orthorhombic CO6Si2 (#21); DFT-PBE; volume of the unit cell (18 atoms): 212.8 Å³
PtNi3Ge4 (Pm); PET-OMat-S (machine-learned potential); unit cell volume: 116.2 Å³; number of atoms in the cell: 8; volume per atom: 14.52 Å³
tetragonal Mg5Ta4 (#139); HSEsol; unit cell volume (Z = 2): 348.9 Å³; volume per atom: 19.38 Å³
trigonal AsN2U2 (#164); DFT-r2SCAN; unit-cell volume: 86.90 Å³; number of atoms in the cell: 5
Na4GeO4 (P-1); DFT-r2SCAN; volume of the unit cell (Z = 2): 241.7 Å³; volume per atom: 13.43 Å³
Sr2PdH4 (I4/mmm); SevenNet-0 (machine-learned potential); cell volume V: 218.3 Å³; number of formula units Z: 2
Hg4Ni4OF13 (F-43m); DFT-r2SCAN; conventional cell volume: 1140 Å³; number of atoms in the cell: 88
Mg6La4AgAu (Fmm2); BEEF-vdW; unit cell volume (Z = 4): 1319 Å³; volume per atom: 27.48 Å³
aragonite-type strontium carbonate; SevenNet-0 (machine-learned potential); unit-cell volume: 270.1 Å³; number of atoms in the cell: 20
triclinic MgS3Ti (#1); DFT-PBEsol; unit-cell volume (Z = 2): 192.6 Å³
orthorhombic B2FeNi2Pt (#42); DFT-r2SCAN; volume of the conventional unit cell: 234.0 Å³; number of formula units Z: 4; volume per atom: 9.752 Å³
hexagonal AuPSi (#186); optB86b-vdW; unit cell volume: 121.9 Å³; number of atoms in the cell: 6; volume per atom: 20.31 Å³
InAu2Bi (Pmmn); DFT-PBEsol; unit cell volume: 187.9 Å³; number of formula units Z: 2
tetragonal TiZnZr4 (#123); DFT-HSE06; conventional cell volume: 125.6 Å³; number of atoms in the cell: 6
triclinic zinc monoarsenide (ZnAs) (#2); DFT-PBEsol; unit-cell volume: 81.03 Å³; number of atoms in the cell: 4
monoclinic K2S5Sn2 (#15); vdW-DF2; conventional cell volume (36 atoms): 1040 Å³; volume per atom: 28.90 Å³